With HSE06 with spin–orbit coupling, we obtain for CB electrons in Cs2 Hg1 Se2 in #55 a peak thermoelectric power factor per relaxation time at 300 K for a thermopower magnitude of 100 μV/K or more of 3.1 ×10¹⁰ W/(m K² s) and a peak thermoelectric power factor per relaxation time at 600 K for a thermopower magnitude of 100 μV/K or more of 15 ×10¹⁰ W/(m K² s).
Calculations on SrCoAl2 in Cmcm with r²SCAN yield an unscreened Drude ħω_p of 3.05 eV, a smallest eigenvalue of the unscreened plasma frequency tensor of 1.23 eV, a lowest-energy plasmon of 12.83 eV, a plasmonic quality factor −ε_1/ε_2 at 633 nm of 0.34, a solar-weighted absorptance of an optically thick sample of 44 % and a T_vis of a 10 nm film of 44 %.
Calculations on Nb1 Se6 Zr2 in #12 with r2SCAN+rVV10 yield a modulus of rigidity (G) of 18.3 GPa, an elastic modulus of 47.0 GPa, a ν of 0.28, a calculated density of 5.55 g/cm3, a bulk modulus of 30.2 GPa and an elastic anisotropy index Aᵁ of 8.7.
With SCAN+rVV10, we obtain for Rh4 S3 Sb4 Se1 in #146 ((0001) biaxial strain, ε = -1.5%) an electron effective mass of 2.58 m0.
With r²SCAN, we obtain for Au1 Pd3 Sr6 in #11 a Fermi-level DOS including spin-orbit effects of 0.47 per eV per atom.
Calculations on a neutral In vacancy in Cu1 In1 La1 in #189 (In-rich limit) with r²SCAN yield an unrelaxed E_form of 2.33 eV.
Calculations on La1 O6 Ta1 Zr1 in #163 (lattice parameters set to LaTiTaO₆ values) with r²SCAN yield a wavenumber of the lowest-lying optical phonon at the Brillouin zone centre (negative if imaginary) of 58.11 cm-1, an average high-frequency dielectric constant of 4.223, a n_avg (long-wavelength limit, mean over directions) of 2.055 and an optical anisotropy Δn (n_e − n_o) of -0.124.
Calculations on Y3Co4Ge4 in Immm with r²SCAN yield a Ge 4p electron count per atom (filled states) of 3.2 and an occupied Ge 4p band center relative to the Fermi level of -3.01 eV.
Calculations on Ge1 Ir4 Si3 in #6 with r²SCAN yield a maximum ρλ over the transport axes of 33.9 ×10⁻¹⁶ Ω m².
Calculations on Cu1 F6 Li1 Ni1 in #102 with r2SCAN+U shifted to the HSE06 gap yield an index of refraction at 589 nm for light polarized perpendicular to the c-axis of 2.09 and a refractive index n_c at 589 nm of 1.99.
With r2SCAN+U, we obtain for Co3 Fe1 O8 in #9 an incompressibility of 133 GPa.
Calculations on Al1 Mg4 Sn1 in #123 with PBEsol yield a wavenumber of the lowest-lying optical phonon at the Brillouin zone centre (negative if imaginary) of 95.88 cm-1.
Calculations on Cu8 Sc1 Zn4 in #139 with r²SCAN yield a Sc 3d projected DOS at the Fermi level (states/eV per Sc atom) of 1.09, a Cu 3d projected DOS at the Fermi level (states/eV per Cu atom) of 0.090 and a Zn 3d projected DOS at the Fermi level (states/eV per Zn atom) of 0.010.
With HSE06, we obtain for Se4 Tl2 Zn1 in #82 a calculated smallest direct band-gap energy E_g,dir of 1.00 eV, a calculated band gap including spin-orbit coupling of 0.86 eV and a calculated smallest direct gap including spin–orbit coupling (SOC) of 0.86 eV.
With r²SCAN, we obtain for Y2RhPd in Pmc21 an Y 4d projected DOS at the Fermi level (states/eV per Y atom) of 0.67, a Rh 4d projected DOS at the Fermi level (states/eV per Rh atom) of 0.29 and a Pd 4d projected DOS at the Fermi level (states/eV per Pd atom) of 0.095.
With r2SCAN+rVV10, we obtain for Ga₂Te₃ (gallium(III) telluride) in #44 (at 600 kelvin) an ω at 50% κ_ph accumulation of 38 cm-1 and an ω at 90% κ_ph accumulation of 74 cm-1.